First-principles data

Task: estimate the r2SCAN meta-GGA result for Ag₄BaGe (No. 63).
Answer: interband contribution to ε2 at 0.5 eV 55, interband contribution to ε2 at 0.75 eV 59, interband contribution to ε2 at 1 eV 39, interband contribution to ε2 at 1.25 eV 31, interband contribution to ε2 at 1.5 eV 22 and interband contribution to ε2 at 2 eV 15

Task: estimate the r2SCAN meta-GGA result for Ru₄Ti₅Zr (No. 123).
Answer: interband contribution to ε2 at 3 eV 26 and interband contribution to ε2 at 5 eV 13

Task: estimate the r2SCAN meta-GGA result for Ni₈P₂Sb (No. 12).
Answer: interband contribution to ε2 at 3 eV 11 and interband contribution to ε2 at 5 eV 7.6

Q: What does r2SCAN meta-GGA give for Ge₂RuY (No. 71)?
A: The interband contribution to ε2 at 0.5 eV is 53, the interband contribution to ε2 at 0.75 eV is 32, the interband contribution to ε2 at 1 eV is 27, the interband contribution to ε2 at 1.25 eV is 23, the interband contribution to ε2 at 1.5 eV is 18 and the interband contribution to ε2 at 2 eV is 13.

Task: estimate the r2SCAN meta-GGA result for Al₉PdSr (No. 194).
Answer: interband contribution to ε2 at 0.5 eV 63, interband contribution to ε2 at 0.75 eV 74, interband contribution to ε2 at 1 eV 62, interband contribution to ε2 at 1.25 eV 56, interband contribution to ε2 at 1.5 eV 43 and interband contribution to ε2 at 2 eV 33

Q: What does r2SCAN meta-GGA give for AuCa₂Pt₂ (No. 71)?
A: The interband contribution to ε2 at 3 eV is 9.2 and the interband contribution to ε2 at 5 eV is 6.6.

Task: estimate the r2SCAN meta-GGA result for Cu₄La₃Pt₂ (No. 12).
Answer: interband contribution to ε2 at 3 eV 13 and interband contribution to ε2 at 5 eV 6.4

Q: What does r2SCAN meta-GGA give for MnPd₅Sn (No. 123)?
A: The interband contribution to ε2 at 3 eV is 11 and the interband contribution to ε2 at 5 eV is 5.4.